formula, symmetry, system, functional, result
Hf₂Zr₆Fe, "P6̄2m, No. 189", -, r2SCAN, field gradient Vzz (Hf) -5.15 ×10²¹ V/m²; field gradient's asymmetry (Hf) 0.07; quadrupole coupling size (Hf) 420 MHz; highest NQR line (Hf) 89.9 MHz; field gradient Vzz (Fe) 6.95 ×10²¹ V/m²; field gradient's asymmetry (Fe) 0.01
BeMg₃S₂Se₂, "R3m, No. 160", -1.5% equibiaxial strain in (101̄0), r2SCAN, mean electron effective mass 0.28 m_e
TiCuSb, I4/mmm, "(100) surface, 11.6 Å film", PBEsol, density of states within about 0.2 eV of the Fermi level 0.631 states/eV per atom
Fe₃(BO₃)F₃, "P6₃/m, No. 176", calculated at 300 K, r2SCAN+U, frequency below which heat is carried in 100 nm grains (50%) 73 cm-1; frequency below which heat is carried in 100 nm grains (90%) 216 cm-1